First-principles data

At the r2SCAN level, the (10$\bar{1}$0) face of BaIrSbO$_{6}$ (P312) (terminated by BaO$_{2}$ over Ir, from the bulk band edges) shows a surface electron affinity χ of 3.25 eV.
At the r2SCAN level, Fe$_{5}$Ga$_{2}$Al (I4/mmm) shows a J$_{s}$ of 1.41 T and a spin polarization at E$_{F}$ of -39 %.
According to HSE06, Sn$_{3}$AsS$_{6}$ (P2$_{1}$/m) has a calculated band-gap energy of 0.00 eV.
According to MACE-MPA-0 (machine-learned potential), CsKAgSb (P2$_{1}$/m) ((001) biaxial strain, ε$_{∥}$ = -3.6%, ε$_{⊥}$ = 0) has a lowest zone-center optical phonon frequency (negative if imaginary) of 35.54 cm-1.
According to r2SCAN+U, Sr10Cu5WMo4O30 (C2/m) has a ΔE$_{f}$ of -2.40 eV/atom.
At the r2SCAN+U level, BaZnFeF$_{7}$ (P2$_{1}$/c) shows a bandgap pressure coefficient α$_{P}$ of -20.8 meV/GPa, a calculated dE_g/d ln V of 1.34 eV, a calculated change in the smallest direct energy gap per unit volumetric strain of 1.29 eV, a slope of ln(magnetic moment) vs. ln(volume) of 0.00 and an inverse volume compressibility of 64.6 GPa.
At the r2SCAN level, Rb$_{4}$ZrO$_{4}$ (P$\bar{1}$) shows an energy above the convex hull of 0.0 meV per atom, a cohesive energy of 4.43 eV/atom and a mass density of 3.99 g/cc.
At the r2SCAN level, Zr$_{2}$Co (C2/m) shows an ε$_{1}$ at 633 nm of -1.1 and an ε″(633 nm) of 27.
According to r2SCAN, CaMg3Cu2 (P6/mmm) has a bare conduction-electron plasma energy E$_{p}$ of 5.26 eV, a lowest bare plasma energy over all polarisations of 4.35 eV, a lowest plasmon energy of 10.70 eV, a plasmonic FOM (−Re ε/Im ε) at 633 nm of 1.9, a solar absorptance of an opaque sample of 18 % and a luminous transmittance of a 10 nm thick film of 40 %.
At the r2SCAN level, SrCu$_{2}$In (R$\bar{3}$m) shows an ε$_{1}$ at 633 nm of -7.8 and an ε″(633 nm) of 6.4.
According to r2SCAN with HSE06 band edges, Cr$_\text{Ta}$ in monoclinic InTaO$_{4}$ (remark: further charges may be stable) has a FWHM at 300 K of the luminescence from electron capture by a centre of charge 0 of 0.64 eV.
At the r2SCAN with HSE06 band edges level, C$_\text{O}$ in AgZnPO$_{4}$ (P2$_{1}$) (at (0.33, 0.47, 0.16), Wyckoff 2a) shows a zero-phonon line (ZPL) for hole capture at q = -1 of 2.59 eV, a Franck–Condon shift for hole capture at charge -1 of 0.97 eV, a mean phonon energy ħω for hole capture at q = -1 of 40 meV, a classical hole capture barrier from the configuration coordinate diagram (initial charge -1) of 0.67 eV, an E$_{em}$ (radiative h⁺ capture, initial charge -1) of 1.62 eV and an emission FWHM at 300 K for hole capture in charge state -1 of 0.58 eV.
At the r2SCAN+U level, BaMnNpO$_{5}$ (C2/c) shows a Mn-site μ$_{spin}$ magnitude (incl. SOC) of 3.96 Bohr magnetons, a Np-site μ$_{spin}$ magnitude (incl. SOC) of 1.13 Bohr magnetons and a total spin magnetization with SOC of 5.94 μB per formula unit.
According to r2SCAN+rVV10, hexagonal Ti (0001)/cubic SrF$_{2}$ (111) has a closest atomic contact across the interface of 2.13 Å and an interfacial dipole energy of 2.69 eV.
At the HSE06 level, BiS$_{2}$ (C2/m) shows a calculated smallest valence-to-conduction band separation at the same k-point of 1.92 eV.
According to PET-MAD-S 1.6 (machine-learned potential), Lu$_{2}$CS (P6$_{3}$/mmc) has a ΔE$_{f}$ of -1.60 eV/atom.